Calculated properties

r2SCAN+rVV10 with HSE06 band edges gives the SnSe(010) [Cmcm]/BaZrO3(100) heterojunction a valence band offset ΔE_v (positive if lower in the substrate) of 2.41 eV and a conduction band offset ΔE_c (positive if lower in the substrate) of -1.78 eV.